Task: estimate the WC result for FeTe (space group Fm3̄m) (constrained to the GaTe lattice).
Answer: density of states N(E) averaged over approximately EF ± 0.2 eV 2.933 states/eV per atom, Fermi velocity averaged over the Fermi surface 1.636 10⁵ m/s, spin polarization ratio near the Fermi energy -80.99 % and maximum atom-resolved spin moment 3.111 μ_B
Experimentally, unstrained FeTe (P4/nmm) has an ordered moment of 2.3 μB (for Fe, approximate).

Task: estimate the r²SCAN result for CoNi₃Ge₄ (space group Pm).
Answer: ⟨V_Bader⟩(Co) 11.7 Å³, ⟨V_Bader⟩(Ni) 11.9 Å³ and ⟨V_Bader⟩(Ge) 14.5 Å³

Task: estimate the r²SCAN result for In₅GaAs₃PSb₂ (space group P1) (+2.4% (010) biaxial strain).
Answer: softest optical mode frequency at q = 0 (negative if unstable) 44.12 cm^-1

Task: estimate the r²SCAN result for Ca₂YMgSe₄ (space group P2/m).
Answer: volume-normalised absorption cross-section of a small spherical particle in water over 400–700 nm 2.9 μm²/μm³ and volume-normalised absorption cross-section of a small spherical particle in water over 700–1350 nm 21 μm²/μm³

Q: What does r²SCAN give for a small electron polaron in ZnAl₂S₄ (space group Fd3̄m) (remark: no self-trapped carrier was found)?
A: The polaron stabilization energy is 0.00 eV.

Task: estimate the r²SCAN result for V2Ru3Ir (space group P2/m).
Answer: DOS(EF) 0.77 per eV per atom

Task: estimate the dielectric-dependent PBE0 result for amorphous La0.7Ti0.3O1.41N0.16 on GaN (remark: a learned potential made the glass).
Answer: calculated band gap of the dielectric 4.830 eV

Task: estimate the r2SCAN+rVV10 result for Sr₂PdO₃(001) [Immm] on top of Ca₃BN₃(100) [P4/mmm].
Answer: work of separation 0.988 J m-2 and shortest nearest-neighbor distance across the interface 2.24 angstrom

Q: What does r²SCAN give for Fe₂Co₂B (space group P2₁/m) (remark: the magnetic order is undecided)?
A: The maximum atomic magnetic moment μ_max is 3.10 μ_B, the μ0M is 1.86 T, the absolute spin polarisation at the Fermi level is 25 % and the energy advantage of parallel spin alignment over the best alternative arrangement is 0.0 meV per magnetic atom.
As measured, Fe2Co2B (amorphous) has a saturation magnetisation of 1.499 T.

Q: What does HSE give for the BaBiO₂Cl(130) surface (space group Cmcm) (terminated by BiO₂Cl over Ba, from the bulk band edges)?
A: The surface electron affinity χ is 1.2 eV.

Task: estimate the r²SCAN result for Ca2MnCu3As4 (space group P-4m2).
Answer: plasma frequency ωp 4.52 eV, Fermi velocity vF (rms) 10.5 ×10⁵ m/s, electrical resistivity times electron MFP 27.8 ×10⁻¹⁶ Ω m², plasma frequency along the direction where it is lowest 0.33 eV, highest plasma frequency ωp in any direction 5.53 eV and resistivity–mean free path product along the best axis 18.6 ×10⁻¹⁶ Ω m²

Q: What does r²SCAN give for chalcopyrite AuInSe₂?
A: The volume is 28 Å³ per atom.

Task: estimate the r2SCAN-L result for Hf₂GaN (space group P6₃/mmc).
Answer: density of states N(E) averaged over approximately EF ± 0.4 eV 0.311 states/eV per atom

Q: What does r2SCAN+rVV10 with HSE06 band edges give for oxygen on the sulfur site (O_S) in 4H-SnS₂ (2b site (1/3, 2/3, 0.38))?
A: The number of singly occupied orbitals in the +1 charge state is 1 and the number of singly occupied orbitals in the 0 charge state is 0.00.

Task: estimate the PBE0 result for the scandium–lithium complex (Sc_Mg–Li_Mg) in MgO (space group Fm3̄m).
Answer: donor level (1+/0) above Ev 0.38 eV

Q: What does r2SCAN + spin-orbit coupling give for holes in MgSnP2 (space group I-42d)?
A: The peak relaxation-time-normalized power factor at 300 K is 17 ×10¹⁰ W/(m K² s), the peak relaxation-time-normalized power factor at 600 K is 47 ×10¹⁰ W/(m K² s) and the peak relaxation-time-normalized power factor at 900 K is 74 ×10¹⁰ W/(m K² s).

Q: What does r2SCAN + spin-orbit coupling give for conduction-band electrons in Li₂UMo₂O₁₀ (space group P1̄) (remark: The electrons are so heavy that they may hop rather than move in bands, which the calculation assumes)?
A: The absolute Seebeck coefficient S(T = 300 K) at doping level N = 1e+18 cm⁻³ is -762 uV/K, the absolute Seebeck coefficient S(T = 300 K) at doping level N = 1e+19 cm⁻³ is -563 uV/K, the absolute Seebeck coefficient S(T = 300 K) at doping level N = 1e+20 cm⁻³ is -364 uV/K and the absolute Seebeck coefficient S(T = 300 K) at doping level N = 1e+21 cm⁻³ is -157 uV/K.

Task: estimate the HSEsol result for TiTaVRh (space group F-43m).
Answer: density of states N(E) averaged over approximately EF ± 0.2 eV 0.929 states/eV per atom and Fermi velocity averaged over the Fermi surface 3.037 10⁵ m/s

Q: What does r2SCAN+rVV10 give for CHKN4O (space group P21/c)?
A: The electron effective mass is 4.30 mₑ.

Q: What does r2SCAN+rVV10 give for BiCuP2Se6 (space group R-3)?
A: The energy separation between the two highest valence bands is 0.03 eV.

Q: What does r2SCAN+rVV10 give for Bi₂Se₂S (space group Immm)?
A: The bulk modulus B0 is 35 GPa.

Q: What does r²SCAN give for NaTlCaF₆ (space group P4₂nm)?
A: The energy above the convex hull is 40 meV per atom, the cohesion energy is 4.13 eV atom⁻¹, the density is 4.55 g/cm3 and the DFT+SOC formation energy is -2.949 eV atom⁻¹.

Q: What does r2SCAN+rVV10 give for C₉H₁₂OS₅ (space group P1̄)?
A: The energy above the convex hull is 168 meV per atom, the cohesion energy is 4.35 eV atom⁻¹ and the density is 1.68 g/cm3.

Task: estimate the r²SCAN result for fluorine Frenkel disorder (per pair) in fluorite-type BaF₂.
Answer: formation energy with the defects far apart and fully ionised 1.78 eV

Task: estimate the GGA-PBEsol result for FeCo₃Pt₃ (space group R3m).
Answer: volume 13 Å³ per atom

Task: estimate the r2SCAN shifted to the HSE06 gap result for Hf₂ZrAu₄Sn₄ (space group I4̄2m).
Answer: refractive index n (λ → ∞) 4.31, ion-clamped dielectric constant 18.6, RI at 589 nm 5.51, static electronic birefringence 0.053, optical anisotropy Δn (589 nm) 0.382 and energy at which direct absorption first reaches 1 per micrometre 1.28 eV

Task: estimate the r2SCAN and r2SCAN+rVV10 result for BiAsSe₃ (space group R3m).
Answer: ion-clamped dielectric constant 21.1, ionic dielectric constant 381, real part of the refractive index 4.59, refractive index anisotropy (Δn) 1.260, sub-bandgap reflectance 0.413 and αe 27.0 Å³ per formula unit

Task: estimate the r²SCAN result for CuIrS2 (space group C2/m).
Answer: electron mass 13° off the [101̄] direction 0.41 mₑ, electron effective mass along [010] 0.53 mₑ and electron mass 24° off the [101] direction 0.68 mₑ

Q: What does r2SCAN+rVV10 with HSE06 band edges give for Pm-3m BaSnO3(110) on F-43m GaAs(110)?
A: The valence band offset of BaSnO₃ with respect to GaAs is -3.37 eV and the conduction band offset of BaSnO₃ with respect to GaAs is -2.09 eV.

Task: estimate the r²SCAN result for La2ScCu2 (space group P4/mbm).
Answer: DOS(EF) 1.01 per eV per atom

Q: What does a fit to the RPA's screening (on r2SCAN's bands) give for VO₂F (space group P6₃/m)?
A: The screening parameter is 1.29 Å⁻¹.

Task: estimate the HSE result for LaAm₃N₄ (space group Cmmm).
Answer: calculated band gap Eg 0.0 eV